crystal & space group & method & v$_{L}$ (polycrystal) [km/s] & v$_{t}$ (polycrystal) [km/s] & θ$_{D}$ from the elastic constants C$_{ij}$ [K] \\
\hline
CeHfSbO6 & P312 & r²SCAN, from the elastic constants & 5.62 & 2.91 & 396 \\